hexagonal Rh2Th (P63/mmc, no. 194) by PBEsol+SOC => plasma energy 1.9 eV, root mean square Fermi speed 0.32 ×10⁶ m/s, states of both spins at Fermi level 0.26 per eV per atom, electron phonon coupling lambda 0.23, transport electron phonon coupling 0.24, phonon energy below which half of the transport coupling lies 10 meV
purple plague (AuAl2) (Fm-3m, no. 225) by r2SCAN => plasma energy 7.7 eV, root mean square Fermi speed 1.19 ×10⁶ m/s, states of both spins at Fermi level 0.29 per eV per atom, electron phonon coupling lambda 0.35, transport electron phonon coupling 0.33, phonon energy below which half of the transport coupling lies 29 meV
tetragonal GeS4Sc5 (I4/m, no. 87) by r2SCAN => plasma energy (a) 4.6 eV, plasma energy (c) 5.2 eV
orthorhombic Ga2NiSc (Cmcm, no. 63) by r2SCAN => plasma energy 4.1 eV, root mean square Fermi speed 0.51 ×10⁶ m/s, states of both spins at Fermi level 0.38 per eV per atom, electron phonon coupling lambda 0.28, transport electron phonon coupling 0.30, phonon energy below which half of the transport coupling lies 18 meV
trigonal Hf2N3Y (P-3m1, no. 164) by r2SCAN => plasma energy (a) 6.8 eV, plasma energy (c) 6.8 eV
LaYMg2Ag4 (R-3m) by r2SCAN => plasma energy 4.6 eV, root mean square Fermi speed 0.48 ×10⁶ m/s, coupling weighted logarithmic mean phonon energy 6.6 meV, coupling weighted root mean square phonon energy 11 meV, lambda times mean square phonon energy 84 meV², phonon energy below which half of lambda lies 5.8 meV